Computed values

At the r2SCAN meta-GGA level, Co₂HfSi (space group Pnma, #62) shows a unit cell volume of 211.8 Å³ and a number of atoms in the cell of 16.
According to r2SCAN meta-GGA, MnHf₂₉N₄₀ (space group Cm, #8) has a unit cell volume (140 atoms) of 1826 Å³.